Simulation summary

1. tetragonal LiOH(001)/tetragonal Ba3SiO5(001): r2SCAN+rVV10 with HSE06 band edges valence band step from Ba3SiO5 to LiOH -2.47 eV, conduction band step from Ba3SiO5 to LiOH -1.22 eV
2. monoclinic TeS2 (C2, monoclinic), treated as non-magnetic: r2SCAN+rVV10 atomic volume 27.0 Å³ per atom
3. Sr3Zn3Ga8 (Immm): DFT (r2SCAN) interband part of Im ε(ω) at a photon energy of 3 eV 16, interband part of Im ε(ω) at a photon energy of 5 eV 4.4
4. cubic ScSe(100)/orthorhombic Ca2GeO4(100) interface, lattice match 2: r2SCAN+rVV10 with HSE06 band edges (remark: this method failed a lab check: a barrier's change between two metals on one substrate) n-type Schottky barrier 0.483 eV, p-type Schottky barrier 4.97 eV
5. orthorhombic Mo4N3 (001) surface (Imm2, orthorhombic): DFT (r2SCAN) γ_surf 2.52 J/m2
6. K2PtBr4 (P4/mmm): r2SCAN+rVV10 electron eff. mass (ab plane) 0.49 m_0, electron effective mass along [001] 4.7 m_0
7. hexagonal RbAs4O6At (P6/mmm, hexagonal): r2SCAN+rVV10 shifted to the HSE06 gap n(E ⊥ c) at 589 nm 2.29, c-axis refractive index at 589 nm 2.08
8. monoclinic In2O3 (C2/m, monoclinic): DFT (r2SCAN) ΔEf -1.76 eV/atom [lab value: In2O3 (bixbyite, Ia-3): formation enthalpy -926 kJ/mol, or -1.92 eV/atom]
9. In2AlP2As (I-4m2), at 3 GPa: hybrid DFT (HSE06) calculated bandgap 1.98 eV
10. amorphous Sn68In32 oxide: r2SCAN+rVV10 (remark: a learned potential made the glass) mass density (ρ) 6.71 g/cm3
11. BaU4O10 (I4/mmm): hybrid DFT (HSE06) calculated bandgap 0.11 eV
12. SrNiScSe3 (Cmcm): DFT (r2SCAN) dNN(Ni–Se) 2.40 Å, dNN(Sc–Se) 2.72 Å, dNN(Sr–Se) 3.09 Å
13. orthorhombic CsDyCdTe3 (Cmcm, orthorhombic): r2SCAN+rVV10 (remark: 4f levels left out) E_hull 0.0 meV/atom, calculated density 5.95 g/cm3, formation energy with SOC -1.290 eV/atom [lab value: density 5.956 g/cm³ (orthorhombic, calculated from X-ray cell)]
14. Ru(0001) deposited on Mg-ended cubic perovskite-structured KMgF3(001): r2SCAN+rVV10 (remark: this method failed a lab check: a work of adhesion's change between two substrates) work of separation 0.60 J/m2, metal–substrate work of adhesion Wa (not exceeding 2σ_metal) 0.60 J/m2, angle of contact 145 deg
15. orthorhombic BaSrMnS3 (Pnma, orthorhombic): r2SCAN+rVV10 Bader partial charge averaged over Ba sites 1.47 e, Bader partial charge averaged over Sr sites 1.54 e, Bader partial charge averaged over Mn sites 1.12 e, Bader partial charge averaged over S sites -1.37 e
16. cubic Ba3SnO(111) on an InSe(0001) [P63/mmc] substrate: r2SCAN+rVV10 (remark: this method failed a lab check: work of separation) work of separation 1.06 J/m2
17. trigonal Ta3NbIn2C2 (P3m1, trigonal): DFT (r2SCAN) real part of the dielectric function at 633 nm 8.5, absorptive part ε2 of the complex permittivity for 633 nm light 15
18. cubic CdTe(110)/tetragonal CdZnTe2(100) [zincblende (110)]: r2SCAN+rVV10 with dielectric-dependent hybrid r2SCAN band edges (remark: not checked against measurements) valence band step from CdZnTe2 to CdTe -0.10 eV, conduction band step from CdZnTe2 to CdTe -0.30 eV
19. monoclinic Co3Ni2Pt2 (C2/m, monoclinic): DFT (r2SCAN) average Bader volume of Co 10.2 Å³, average Bader volume of Ni 10.5 Å³, average Bader volume of Pt 16.8 Å³
20. monoclinic Ti2CrN3 (C2/m, monoclinic), Bi on the Ti site (BiTi) (site 2 of 3), 12.5% Bi doping: r2SCAN+rVV10 (remark: doubtful) electronic DOS in a window of about ±0.4 eV centered on the Fermi energy 0.371 states/eV per atom, spin polarisation near the Fermi level -24.03 %, net spin magnetic moment per cell 6.629 μ_B, maximum spin magnetic moment on a single atom 2.299 μ_B
21. orthorhombic ThFe2Al (001) surface (Pmma, orthorhombic): DFT (r2SCAN) workfunction 3.52 eV
22. tetragonal Ru2RhCo4Ni (P4/mmm, tetragonal): DFT (PBEsol) (remark: doubtful) magnetocrystalline anisotropy K per atom (K > 0 for an easy axis) -0.077 meV/atom, MAE per unit volume (positive for easy-axis anisotropy) -1.084 MJ/m³
23. monoclinic Sn2Ge2SeTe3 (Cm, monoclinic), [010]–[001] shear strain: +4.5%: DFT (PBEsol) strain energy per atom 6.050 meV/atom, σ_shear 1.550 GPa
24. orthorhombic Hf4PdCu (Cmmm, orthorhombic): DFT (r2SCAN) density of states at the Fermi energy including spin-orbit interaction 0.62 per eV per atom
25. ZrCuSiAs-type LaMnAsO (P4/nmm), at 600 K: DFT (r2SCAN) median velocity of phonons carrying heat along the worst-conducting direction 1.9 km s⁻¹, τ_median of heat carriers along the axis of smallest κ 28 ps
26. tetragonal Hg3CdS4 (I-42m, tetragonal): HSE06 + spin-orbit coupling relaxation-time-normalized electrical conductivity of the undoped crystal parallel to the a axis at 600 K 0.0019 ×10¹⁸ per Ω m s, relaxation-time-normalized electrical conductivity of the undoped crystal parallel to the a axis at 900 K 0.048 ×10¹⁸ per Ω m s, intrinsic electrical conductivity in the c direction divided by the relaxation time at 600 K 0.0019 ×10¹⁸ per Ω m s, intrinsic electrical conductivity in the c direction divided by the relaxation time at 900 K 0.048 ×10¹⁸ per Ω m s
27. Y2IrGe, thin (010)-oriented layer, with a thickness of about 8 Å, orientation given in the ordered crystal's own axes: rev-vdW-DF2 workfunction 3.81 eV
28. monoclinic Ca2MgAu2 (C2/m, monoclinic): DFT (r2SCAN) interband part of Im ε(ω) at a photon energy of 3 eV 3.3, interband part of Im ε(ω) at a photon energy of 5 eV 4.3
29. hexagonal La3IrPt2Ga3 (P-62m, hexagonal): DFT (r2SCAN) (remark: metallic, and in good metals electrons carry most of the heat) ratio of bulk modulus to shear modulus 2.78, longitudinal sound velocity vL 3.72 km s⁻¹, transverse sound velocity 1.83 km s⁻¹, average sound velocity 2.06 km s⁻¹, T_Debye 220 K, lower limit of lattice thermal conductivity 0.53 W/(m·K)
30. tetragonal WMnIr2 (I4/mmm, tetragonal): DFT (r2SCAN) occupation n_5d per W atom 4.9, DOS-weighted average of E − EF over occupied W 5d states -3.40 eV, occupation n_3d per Mn atom 5.6, DOS-weighted average of E − EF over occupied Mn 3d states -2.72 eV, occupation n_5d per Ir atom 7.9, DOS-weighted average of E − EF over occupied Ir 5d states -3.58 eV
31. Ca8In2Ga (C2/m): DFT (r2SCAN) occupation n_4p per Ga atom 3.8, DOS-weighted average of E − EF over occupied Ga 4p states -1.19 eV
32. cubic Ba4GaNb3O12 (Im-3m, cubic): hybrid DFT (HSE06) calculated energy gap for one spin direction 4.37 eV